Calculated properties

With HSE06, we obtain for rhombohedral Sn2TeSe [R3m, rhombohedral] a calculated band gap of 0.0 eV.
With rVV10, we obtain for trigonal In2ZnGeO6 [P-3m1, trigonal] (on the lattice of ZnGa2GeO6) (remark: without LO-TO splitting) a top optical phonon of 694 cm-1.
With r²SCAN, we obtain for TiNi5Al4 [P4/mmm] a largest spin moment within a sphere of 0.45 μB.
Calculations on tetragonal Be5PdRh4 [P4/mmm, tetragonal] with r²SCAN yield a permittivity at 633 nm (ε1) of -7.6 and a permittivity at 633 nm (ε2) of 9.7.
Calculations on a vacancy on the Si sublattice in cadmium silicon phosphide chalcopyrite with r²SCAN with HSE06 band edges yield a zero phonon line (electron capture at charge +2) of 1.36 eV, a relaxation energy (electron capture at charge +2) of 0.47 eV, a mean phonon energy (electron capture at charge +2) of 22 meV, a lower bound on the Huang Rhys factor (electron capture at charge +2) of 21.3, a classical barrier to nonradiative capture (electron capture at charge +2) of 0.43 eV and an emission peak if radiative (electron capture at charge +2) of 0.90 eV.
Calculations on Al(SeH)Se [Pm] with r²SCAN+rVV10 yield a distance to the next valence band of 0.01 eV.
With r²SCAN+U, we obtain for trigonal CrYbTeO6 [P-31c, trigonal] a largest spin moment within a sphere of 2.39 μB and a best other order less best altermagnet of -128 meV per magnetic atom.
Calculations on the (001) face of orthorhombic Rb2RuO4 (rubidium ruthenate) [Pnma, orthorhombic] with r²SCAN yield a surface energy of 0.2 J/m2.
Calculations on monoclinic Pb3SnF4Br4 [Cm, monoclinic] (-0.8% uniaxial strain along [010]) with rev-vdW-DF2 yield a calculated smallest direct gap of 2.493 eV.
With HSE06, we obtain for orthorhombic WMnCa2N4 [Pmn21, orthorhombic] a calculated band gap of 3.0 eV.
With r²SCAN, we obtain for tetragonal In3RhZr12 [P4/mmm, tetragonal] a plasma frequency of 2.51 eV, a rms Fermi velocity of 2.31 ×10⁵ m/s, a resistivity times mean free path of 19.7 ×10⁻¹⁶ Ω m², a lowest plasma frequency of 1.93 eV, a highest plasma frequency of 2.76 eV and a resistivity times mean free path along best axis of 16.4 ×10⁻¹⁶ Ω m².
With r²SCAN+rVV10, we obtain for ZrSiSe(001) with a HfB12(100) overlayer a work of separation of 0.891 J/m², a shortest distance across of 2.09 Å and a contact potential of -0.280 eV.